Simulation summary

MACE-MPA-0+D3(BJ) (machine-learned potential) gives YScN2 (C2, no. 5) a cell volume of 310.0 Å³ and a number of atoms in the cell of 24.

BLYP predicts that tetragonal perovskite CsSrCl3 has a cell volume (10 atoms) of 382.5 Å³.

GFN1-xTB (tight binding) gives CuPt-ordered Ga2PAs (R3m, no. 160) a cell volume (hexagonal axes) of 277.9 Å³ and a number of formula units Z of 3.

PET-OMat-S (machine-learned potential) gives Mn2NiAg (P4/mmm) a cell volume (Z = 1) of 57.24 Å³.

HSE gives Sn5C2Ge3 (Cm, no. 8) a cell volume of 455.7 Å³ and a number of atoms in the cell of 20.

r2SCAN+rVV10 gives C12H18N4Se2 (C2/c, no. 15) a cell volume (Z = 4) of 1339 Å³.

r2SCAN+SOC predicts that Pd2Cl5F3 (Cm, no. 8) has a cell volume of 386.1 Å³, a number of formula units Z of 2 and a volume per atom of 19.31 Å³.

GGA-PBEsol predicts that Co3Ni3Ge2Si4 (Pm, no. 6) has a cell volume (Z = 1) of 140.2 Å³.

r2SCAN+rVV10 predicts that RbCu2Br3 (Cmcm, no. 63) has a cell volume (Z = 4) of 650.4 Å³.

PET-OMAD-S (machine-learned potential) gives AlGa3SnSb2Te (Cm, no. 8) a cell volume of 465.3 Å³ and a number of formula units Z of 2.

PBE+D3(BJ) predicts that W4S7Te (Cm, no. 8) has a cell volume (24 atoms) of 443.0 Å³.

MACE-MPA-0+D3(BJ) (machine-learned potential) gives C2H6O2 (P212121) a cell volume (Z = 4) of 345.6 Å³ and a volume per atom of 8.640 Å³.

r²SCAN predicts that ScAlCO (R-3m) has a cell volume (hexagonal axes, Z = 6) of 278.5 Å³ and a volume per atom of 11.60 Å³.

GGA-PBE predicts that PdPt2Te3 (Cmc21, no. 36) has a cell volume of 531.3 Å³ and a number of atoms in the cell of 24.

GGA-PBEsol gives SrCa4Mg (P4/mmm, no. 123) a cell volume of 234.5 Å³ and a number of atoms in the cell of 6.

r²SCAN predicts that Pb2TeS (P4/mmm, no. 123) has a cell volume (4 atoms) of 124.5 Å³ and a volume per atom of 31.12 Å³.

rev-vdW-DF2 gives CdMgO2 (P4/nmm, no. 129) a cell volume of 108.2 Å³, a number of atoms in the cell of 8 and a volume per atom of 13.53 Å³.

MACE-MPA-0 (machine-learned potential) predicts that Cs2O8IBr (I-4m2) has a cell volume of 564.4 Å³ and a number of atoms in the cell of 24.

GGA-PBEsol predicts that Ni2SSe (P3m1) has a cell volume of 66.43 Å³ and a number of formula units Z of 1.

MACE-MPA-0 (machine-learned potential) predicts that TaRuCN (P3m1, no. 156) has a cell volume (Z = 1) of 44.56 Å³.

PET-MAD-S 1.6 (machine-learned potential) predicts that ZrAl (P4/mmm, no. 123) has a cell volume of 38.41 Å³, a number of formula units Z of 1 and a volume per atom of 19.21 Å³.

MACE-MPA-0 (machine-learned potential) predicts that cervantite (SbO2) has a cell volume of 329.7 Å³ and a number of atoms in the cell of 24.

GGA-PBEsol predicts that ZrRuSi2 (Pmc21) has a cell volume (Z = 2) of 124.4 Å³ and a volume per atom of 15.55 Å³.

r²SCAN gives MgAgAs-type ScAuSn a cell volume of 269.9 Å³, a number of atoms in the cell of 12 and a volume per atom of 22.49 Å³.